Calculated properties

| crystal | space group | system | method | remark | result | expt. |
|---|---|---|---|---|---|---|
| Ga2SbP | P-4m2 | at 600 K | r2SCAN+rVV10 | - | frequency below which heat is carried (50%) 51 cm-1; frequency below which heat is carried (90%) 90 cm-1 | - |
| ScRu6P4 | P-6m2 | - | DFT-r2SCAN | - | volume 14 Å³/atom | - |
| vanadyl phosphate | P4/n | Mo_V center | r2SCAN+rVV10 with HSE06 band edges | further charges may be stable | emission width at 300 K (hole capture at charge 0) 0.65 eV | - |
| Ag2Br4Cl | C2/m | - | r2SCAN+rVV10 | - | calculated band gap 0.0 eV | - |
| lead yttrium silver sulfide PbYAgS3 | C2/m | - | DFT-HSE06 | - | calculated least direct gap 2.00 eV; calculated band gap with spin-orbit coupling 1.77 eV; calculated least direct gap with spin-orbit coupling 1.78 eV | - |
| MoNi2 | Fd-3m | - | HSEsol | doubtful: a missing or small moment may come from starting with too little spin, or none | volume 12 Å³/atom | - |
| gallium rhodium oxide GaRhO3 | R-3 | - | DFT-r2SCAN | - | density 7.19 g/cm³; energy above competing phases 70 meV/atom; cohesive energy 4.79 eV/atom | - |
| niobium boride Nb3B2 | P4/mbm | - | DFT-r2SCAN | - | mean Bader charge (Nb) 0.86 e; mean Bader charge (B) -1.30 e | - |
| Hf5CoRu4 | P4/mmm | - | DFT-r2SCAN | - | nearest neighbours (Hf–Co) 2.77 Å; nearest neighbours (Hf–Ru) 2.79 Å | - |
| thorium ruthenium telluride ThRuTe | F-43m | - | DFT-r2SCAN | - | bulk modulus 122 GPa | - |
| GaAs–a-Al2O3 interface | - | - | r2SCAN with hybrid band edges, after melting in r2SCAN | this method failed its lab check | electron barrier 2.508 eV; hole barrier 3.51 eV | the interface of GaAs with Al2O3: conduction band offset 2.09 eV (Al2O3's edge is the higher, (100) face, ALD film on S-passivated n-GaAs, XPS and energy loss), valence band offset 3.67 eV (GaAs's edge is the higher, film, HR-XPS core-level) |
| Rb2Pt(CO3)2 | C2/m | - | DFT-r2SCAN | - | cohesive energy with spin-orbit coupling 5.04 eV/atom | - |
| 3R-tantalum disulfide | R3m | - | r2SCAN+rVV10 | - | exfoliation energy 22.5 meV/Å²; exfoliation energy without the dispersion term 4.33 meV/Å² | - |
| hafnium tin sulfide HfSnS4 | I-4 | - | PET-OMat-S (machine-learned potential) | - | volume 31 Å³/atom | - |
| strontium indium gallium sulfide Sr2InGaS5 | Cmc2_1 | holes | HSE06 with spin–orbit coupling | - | highest power factor over relaxation time (300 K) 8.4 ×10¹⁰ W/(m K² s) | - |
| hafnium gold boride HfAuB | Cmcm | - | DFT-r2SCAN | - | mean Bader basin volume (Hf) 12.3 Å³; mean Bader basin volume (Au) 19.6 Å³; mean Bader basin volume (B) 10.2 Å³ | - |